DFT results

Mg3Rh3Ge (R-3m) by PBEsol -> DOS near E_F (about ±0.2 eV) 0.183 states/eV per atom, modulus of rigidity (Hill average) 68.89 GPa, polycrystalline Young's modulus (Hill) 174.7 GPa, elastic stiffness constant C11 234.4 GPa, elastic stiffness constant C12 87.47 GPa, elastic stiffness constant C13 75.72 GPa
Ga₆AuCa (P4/mmm, tetragonal) by optB86b-vdW -> DOS near E_F (about ±0.2 eV) 0.268 states/eV per atom
WYO₄ (Cmmm, orthorhombic), -3% biaxial strain in the (001) plane, other dimensions held by r2SCAN -> DOS near E_F (about ±0.2 eV) 0.383 states/eV per atom, strain energy E_s 31.16 meV per atom, average in-plane stress (σ_xx + σ_yy)/2 (tensile > 0) -13.74 GPa
RhAl8 (I4/mmm), (110) surface, 11.9 Å film by rev-vdW-DF2 -> DOS near E_F (about ±0.2 eV) 0.519 states/eV per atom
RhTi₂ (I4/mmm, tetragonal), at 2.5 GPa by r2SCAN -> DOS near E_F (about ±0.2 eV) 0.410 states/eV per atom, average Fermi velocity 4.559 10⁵ m/s
Sr3C (Cmme) by PBEsol -> DOS near E_F (about ±0.2 eV) 1.104 states/eV per atom
In₂V₃TiB₂ (P3m1, trigonal), on the lattice of TiV3In2C2 by r²SCAN+D3(BJ) -> DOS near E_F (about ±0.2 eV) 0.466 states/eV per atom
In₄Ir (Im3̄m, cubic), on the lattice of CoIn4 by PBEsol -> DOS near E_F (about ±0.2 eV) 0.735 states/eV per atom
2H-TaS₂, +1.2% uniaxial strain along [1-100] by r²SCAN+rVV10 -> DOS near E_F (about ±0.2 eV) 0.768 states/eV per atom, strain energy E_s 1.703 meV per atom, uniaxial stress σ (positive in tension) 2.218 GPa
PbZnCu₂S₄ (I4̄2m, tetragonal) by LDA -> DOS near E_F (about ±0.2 eV) 0.278 states/eV per atom
Heusler InPt₂Sc by TPSS -> DOS near E_F (about ±0.2 eV) 0.450 states/eV per atom, average Fermi velocity 7.448 10⁵ m/s
MoSi (Pm3̄m, cubic) by PBEsol -> DOS near E_F (about ±0.2 eV) 1.121 states/eV per atom, average Fermi velocity 4.646 10⁵ m/s
Mo5W (P4/mmm), on the lattice of Ta5W by HSE06 -> DOS near E_F (about ±0.2 eV) 0.478 states/eV per atom
SnAl₂Rh₂ (P3̄m1, trigonal) by optB86b-vdW -> DOS near E_F (about ±0.2 eV) 0.433 states/eV per atom
InAgAs2 (P2/m) by LDA -> DOS near E_F (about ±0.2 eV) 0.410 states/eV per atom
GaTa₃C (Cmcm, orthorhombic) by OFR2 -> DOS near E_F (about ±0.2 eV) 0.379 states/eV per atom